Computed values

We ran r2SCAN+rVV10 on Cs2MgZn2S4 (C2/m) and found that its mean Bader basin volume (Cs) is 34.1 Å³, its mean Bader basin volume (Mg) is 6.2 Å³, its mean Bader basin volume (Zn) is 12.7 Å³ and its mean Bader basin volume (S) is 30.3 Å³.